HSE06 predicts that KCs₂H₆N₃ (Cm, No. 8) has a volume of the unit cell of 428.1 Å³ and a number of formula units Z of 2.